Within r2SCAN+rVV10, Cs3AuO (cesium auride oxide) (P6_3/mmc, hexagonal) is found to have a cell volume V of 355.8 Å³ and a number of atoms in the cell of 10.

intermetallic ZrCuNi3Ga (R3m, rhombohedral) was studied in HSE06 hybrid DFT, where its cell volume V (hexagonal axes, 18 atoms) equals 234.8 Å³.